First-principles data

Formula & Symmetry & System & Method & Result \\
\hline
Ta4Mo3 & I4/mmm & uniaxial strain ∥ [100]: +2%, transverse dimensions constant & r²SCAN & R(589 nm) 53.68 %; n(589 nm) 3.450; k at 589 nm 3.161; n(193 nm) 1.106; k at 193 nm 3.171 \\
HfZrS6 & Pm & - & rev-vdW-DF2 & R(589 nm) 27.60 %; n(589 nm) 3.168; k at 589 nm 0.361; n(193 nm) 2.138; k at 193 nm 2.099 \\
Zr2AuIn3 & R-3m & on the lattice of Zr2AuAl3 & GGA-PBEsol & R(589 nm) 48.12 %; n(589 nm) 3.069; k at 589 nm 2.666; n(193 nm) 1.476; k at 193 nm 2.752 \\
rhombohedral perovskite LaCuO3 & - & uniaxial strain ∥ [11-20]: +2% & GGA-PBEsol & R(589 nm) 44.04 %; n(589 nm) 1.379; k at 589 nm 2.049; n(193 nm) 2.031; k at 193 nm 0.695 \\
Ru2NiAl3 & P4/mmm & - & GGA-PBEsol & R(589 nm) 45.58 %; n(589 nm) 2.382; k at 589 nm 2.464; n(193 nm) 2.462; k at 193 nm 1.582 \\
La2Ni4InSi3 & P-4m2 & - & GGA-PBEsol & R(589 nm) 51.79 %; n(589 nm) 2.562; k at 589 nm 2.927; n(193 nm) 1.858; k at 193 nm 2.136 \\
Sc6GaSi & P-6m2 & - & GGA-PBEsol & R(589 nm) 55.23 %; n(589 nm) 2.263; k at 589 nm 3.094; n(193 nm) 1.201; k at 193 nm 2.440 \\
PbAl2SnO6 & Amm2 & - & HSE06+BSE & R(589 nm) 17.48 %; n(589 nm) 2.437 \\